According to DFT (r2SCAN), Ti2Co2IrPtAl2 (P-4m2) has a μ_0M_s of 0.013 T and a P(E$_{F}$) of 15 %.

According to EAM (force field), TiWMoCo (Imm2) (uniaxially strained by -0.5% along [010]) has a mean atomic volume of 15.3 Å³ per atom.